Calculated properties

According to r²SCAN, AuSnBi (space group P3m1) has a unit cell volume of 80.37 Å³ and a number of atoms in the cell of 3.

At the r2SCAN+rVV10 level, NiAs-type VTe (space group P63/mmc) shows a cell volume V (4 atoms) of 90.16 Å³.

At the r²SCAN level, Ag$_{2}$TiSnS$_{4}$ (space group Pmn2$_{1}$) shows a unit cell volume of 382.7 Å³ and a number of atoms in the cell of 16.

According to r²SCAN, ScGe$_{3}$N$_{5}$ (space group P6$_{3}$/mmc) has a unit cell volume (18 atoms) of 184.9 Å³.

According to MACE-MPA-0 (machine-learned potential), Ta$_{2}$VC$_{3}$ (space group P$\bar{3}$m1) has a volume of the conventional unit cell (Z = 1) of 63.02 Å³ and a volume per atom of 10.50 Å³.

According to r2SCAN+U, NaFeO3 (space group R-3) has a volume of the conventional unit cell (hexagonal axes) of 331.5 Å³ and a number of atoms in the cell of 30.

At the PBEsol level, KVCl$_{6}$ (space group F$\bar{4}$3m) shows a volume of the unit cell (Z = 4) of 877.6 Å³.

At the r2SCAN+rVV10 level, Y$_{3}$Sb (space group P4$_{2}$/n) shows a volume of the conventional unit cell (Z = 8) of 949.8 Å³.

According to r2SCAN+rVV10, Nb$_{5}$Hg$_{2}$Te$_{2}$ (space group I4/mmm) has a unit-cell volume of 400.7 Å³ and a number of atoms in the cell of 18.

At the HSE06 level, Sn$_{2}$Te (space group P6$_{3}$/mmc) shows a unit cell volume of 178.2 Å³ and a number of atoms in the cell of 6.

According to r²SCAN, KSrHf$_{2}$O$_{6}$ (space group P4/mmm) has a conventional cell volume of 141.3 Å³ and a number of formula units Z of 1.

At the PBE level, Pt$_{6}$GeSb (space group I4mm) shows a cell volume of 265.0 Å³ and a number of formula units Z of 2.

At the PBEsol level, CdHg$_{6}$SeTe$_{4}$S$_{2}$ (space group Cm) shows a unit cell volume (Z = 2) of 860.3 Å³.

At the MACE-MPA-0 (machine-learned potential) level, β-AgMgSb shows a unit-cell volume of 136.5 Å³ and a number of formula units Z of 2.

At the rev-vdW-DF2 level, MnNiAs$_{2}$S$_{6}$ (space group C2) shows a cell volume of 373.0 Å³ and a number of formula units Z of 2.

According to PBE+D3(BJ), NbSnS$_{4}$ (space group P2/m) has a volume of the conventional unit cell (Z = 1) of 126.7 Å³.

At the r2SCAN+rVV10 level, BaBi (space group P4/mmm) shows a volume of the conventional unit cell of 75.32 Å³ and a number of atoms in the cell of 2.

At the r²SCAN level, Pt$_{3}$Hg (space group Pm$\bar{3}$m) shows a volume of the conventional unit cell of 65.92 Å³ and a number of formula units Z of 1.

At the r²SCAN level, HfFeRuSn (space group F$\bar{4}$3m) shows a volume of the unit cell of 252.2 Å³ and a number of atoms in the cell of 16.

At the r2SCAN+U+rVV10 level, TiOCl (space group Pmmn) shows a volume of the unit cell (6 atoms) of 102.7 Å³.

According to r2SCAN+rVV10, Na4AuBi5 (space group P4/mmm) has a volume of the unit cell of 273.0 Å³ and a number of formula units Z of 1.

According to r²SCAN, Mg$_{4}$CoNiO$_{6}$ (space group C2/m) has a unit cell volume of 222.9 Å³, a number of formula units Z of 2 and a volume per atom of 9.289 Å³.

According to PET-OMat-S (machine-learned potential), SbP$_{3}$ (space group R3) has a volume of the conventional unit cell (hexagonal axes, Z = 3) of 278.3 Å³.

According to vdW-DF-cx, monoclinic As$_{2}$Te$_{3}$ has a volume of the conventional unit cell of 554.0 Å³ and a number of formula units Z of 4.

At the HSE06 level, Rb2SrZnBi2 intermetallic (space group I-4m2, No. 119) shows a volume of the unit cell of 541.0 Å³ and a number of atoms in the cell of 12.

At the PBE level, SrNb$_{2}$CN$_{2}$ (space group P$\bar{3}$m1) shows a unit-cell volume (Z = 1) of 76.02 Å³.

According to r²SCAN, Ta3Ir12Ge2 (space group Cm) has a conventional cell volume of 1023 Å³, a number of atoms in the cell of 68 and a volume per atom of 15.05 Å³.

At the vdW-DF-C09 level, Ni2In-type Cu$_{2}$In shows a unit cell volume (6 atoms) of 89.24 Å³.

According to r²SCAN, RhSn (space group P63/mmc) has a unit cell volume of 76.02 Å³ and a number of atoms in the cell of 4.

According to r²SCAN, lanarkite-type Pb$_{2}$MoO$_{5}$ has a unit cell volume (32 atoms) of 559.7 Å³.

According to optB86b-vdW, Rb$_{2}$PoCl$_{6}$ (space group I4/m) has a unit cell volume of 544.4 Å³ and a number of atoms in the cell of 18.

According to PBEsol, Cd4SeS2Te (space group Pmm2) has a volume of the conventional unit cell of 220.5 Å³ and a number of formula units Z of 1.